| formula | space group | case | theory | (+/0) CTL above the VBM [eV] | (+/0) CTL below the CBM [eV] |
|---|---|---|---|---|---|
| Li2Pt(IO3)6 | P3 | H in an interstitial position (H_i) | DD-RSH-CAM | 2.89 | 2.01 |